Simulation summary

With PBEsol, we obtain for V3Zr3SiAs2 (P-62m, no. 189) a transverse sound velocity v_t of the polycrystalline aggregate of 3.615 km s⁻¹ and a Debye temperature (elastic) of 474.2 K. With PET-MAD-S 1.6 (machine-learned potential), we obtain for MoTa2Ti (Pm-3m, no. 221) a transverse sound velocity v_t of the polycrystalline aggregate of 2.072 km s⁻¹ and a Debye temperature (elastic) of 267.9 K. Calculations on SnCuAg2Te4 (Ama2, no. 40) with PET-OMat-S (machine-learned potential) yield a transverse sound velocity v_t of the polycrystalline aggregate of 1.313 km s⁻¹ and a Debye temperature (elastic) of 139.6 K. With PET-OMat-S (machine-learned potential), we obtain for RhFeSrAs2 (C2, no. 5) a transverse sound velocity v_t of the polycrystalline aggregate of 2.180 km s⁻¹ and a Debye temperature (elastic) of 269.8 K.